First-principles data

With r2SCAN+U, we obtain for Ag₂Mn₃O₈ (C2/m) a states at the Fermi level of 0.21 per eV per atom.

Calculations on Ta3Nb2W (P21/m) with r2SCAN yield a states at the Fermi level of 1.12 per eV per atom.

Calculations on La₂AgAu₂ (P4/mbm) with r2SCAN yield a states at the Fermi level of 0.84 per eV per atom.

Calculations on Hf3PtAl3Si2 (P-62m) with r2SCAN yield a states at the Fermi level of 0.71 per eV per atom.